CrVP2 (space group Pmc2_1) by r2SCAN meta-GGA -> total magnetic moment 0.00 μB/formula unit